First-principles data

LaLu(BO3)2 (space group P21/m, no. 11) by r2SCAN => volume of the conventional unit cell 233.4 Å³, number of atoms in the cell 20